Computed values

tetragonal Ca<sub>2</sub>OTe [P4/nmm]
functional: r2SCAN
heat capacity C<sub>v</sub> at 50 K: 26.4 J/(mol K)
heat capacity C<sub>v</sub> at 100 K: 54.8 J/(mol K)
heat capacity C<sub>v</sub> at 200 K: 81.2 J/(mol K)
heat capacity C<sub>v</sub> at 298 K: 90.4 J/(mol K)
heat capacity C<sub>v</sub> at 600 K: 97.2 J/(mol K)
heat capacity C<sub>v</sub> at 1000 K: 98.8 J/(mol K)